Computed values

Within r2SCAN with HSE06 band edges, O on F's site in BaAgSF [P4/nmm] (in the growth that favours it most) (remark: further charges may be stable) is found to have a defect formation energy at the valence band maximum (q = 0) of 2.03 eV and a defect formation energy at the valence band maximum (q = -1) of 2.30 eV.